Task: estimate the r2SCAN+rVV10 shifted to the HSE06 gap result for C2H5N4O3PZn (space group C2/c, No. 15).
Answer: onset of direct absorption at 1 per μm 5.89 eV, calculated onset above band gap 0.13 eV, onset of direct absorption at 10 per μm 6.17 eV, direct absorption at 589 nm 0.00 per μm and efficiency of an ideal solar cell 0.5 μm thick by direct absorption 0.0 %

Q: What does r2SCAN+rVV10 give for NiZrSnSe3 (space group Cmcm)?
A: The permittivity at 633 nm (ε1) is 8.6 and the permittivity at 633 nm (ε2) is 22.